Compound, Symmetry, System, Theory, Remark, Highest phonon wavenumber at q = 0 (without LO–TO splitting) [1/cm], expt.
trigonal Se, P3121, -2.25% biaxial strain in the (10-10) plane, PET-OMat-S+D3(BJ) (machine-learned potential), without LO-TO splitting, 212, "unstrained Se (trigonal selenium, P3121): highest zone-centre phonon = 237 cm⁻¹ (single crystal, A1, Raman)"
PtNi3O6, "R3, #146", under biaxial strain of +1% in the (0001) plane, PBEsol, without LO-TO splitting, 595, -
Ba2ZnSeO6, "Fm-3m, #225", -, vdW-DF3-opt2, without LO-TO splitting, 582, -
Ti3SiB, "Cmcm, #63", -, SevenNet-l3i5 (machine-learned potential), without LO-TO splitting, 633, -